Computed values

1. CsNaO3Ti (Cmcm): r²SCAN band gap pressure coefficient -1.7 meV/GPa, computed bandgap volume deformation potential α_V 0.09 eV, computed logarithmic volume derivative of the minimum direct bandgap -0.36 eV, hydrostatic bulk modulus 55.2 GPa
2. V2Ni3 (Cmcm): PBEsol+DMFT highest long-lived on-site d-electron moment in the paramagnetic (PM) phase 0.561 μB, max. instantaneous d moment 1.979 μB, mass enhancement m*/m 1.602
3. In2MgPd2 (P-3m1): r²SCAN bulk modulus 97 GPa
4. SnGe4Se4Te (R3m), -0.75% biaxial strain in the (0001) plane: r²SCAN lowest Γ-point phonon frequency excluding acoustic modes (imaginary reported as negative) 33.34 cm^-1
5. As2S2Se (P21/c): HSE06 + SOC intrinsic electrical conductivity in the most conductive direction divided by the relaxation time at 900 K 0.00018 ×10¹⁸ per Ω m s, second-largest principal value of intrinsic σ/τ at 900 K 8.8e-05 ×10¹⁸ per Ω m s, σ_3/τ (undoped, 900 K) 6.5e-05 ×10¹⁸ per Ω m s
6. NaMgPdAgBiSb (R3m): r2SCAN+rVV10 lowest plasma energy E_p over electric-field directions 4.75 eV, plasma frequency anisotropy ω_p,mid/ω_p,max along the principal axes 1, integrated solar absorptance A_sol of an optically flat surface 41 %, visible light transmittance of a film 10 nm thick 78 %, −Re(ε)/Im(ε) at a wavelength of 633 nm 1.01, reflectance at 633 nm 53 %
7. (C12H10O4N2)Cl2 (C2): r2SCAN+rVV10 electron density-of-states effective mass 11 m_0, N_c at 300 K 9.8e+20 cm⁻³, energy difference between the first and second conduction bands 0.48 eV, effective mass of a hole (m*_h) 9.0 m_0, effective hole mass for density of states calculations 12 m_0, effective density of states at the valence band edge at 300 K 1.1e+21 cm⁻³
8. CrNaSe2 (R-3m): r²SCAN shear elastic modulus 34.6 GPa, E 85.4 GPa, Poisson ratio 0.23, ρ_calc 4.67 g cm⁻³, hydrostatic bulk modulus 52.2 GPa, elastic anisotropy (universal index) 0.57
9. CdSe2TeZn2 (Cc), (30-1) slab: r2SCAN+rVV10 surface formation energy 0.42 J/m^2
10. Bi3Rh3O11 (P-3m1): r2SCAN, with independent particles extinction coefficient k of the film at 248 nm 1.94, index of refraction of the film at 248 nm 2.65
11. Cu2MnTe2 (F-43m): r²SCAN centroid of the Cu-projected phonon DOS 119 cm^-1, centroid of the Mn-projected phonon DOS 123 cm^-1, centroid of the Te-projected phonon DOS 114 cm^-1
12. K3Cr11S18 (C2/m): r²SCAN avg. Bader vol. (K) 21.2 Å³, avg. Bader vol. (Cr) 9.6 Å³, avg. Bader vol. (S) 24.2 Å³
13. K2Li2Se4U (C2/m), absolute temperature 300 K: r2SCAN+rVV10 median v_g (heat carriers, lowest-κ direction) 1.1 km/s, median lifetime of phonons carrying heat along the worst-conducting direction 11 ps
14. HfS3Sn (Pnma), substitutional nitrogen impurity at the sulfur site (N_S), 4c position, (x, y, z) = (0.01, 0.25, 0.89), growth chemical potentials minimizing the defect's E_form: r2SCAN+rVV10 with HSE06 band edges defect formation enthalpy with the Fermi energy at midgap 0.72 eV
15. monoclinic zirconium oxide, diffusion of interstitial copper, +1 charge state: CCSD(T) embedded in RPA+ (remark: this method missed its lab check) E_m in the (1 0 0) plane 1.79 eV
16. Sn(110) (I41/amd) on ZrH2(101) (I4/mmm), coincidence cell 2: r2SCAN+rVV10 work of interfacial separation 1.60 J/m^2, minimum atom–atom distance between film and substrate 2.43 Å, Φ(film) − Φ(substrate) 0.777 eV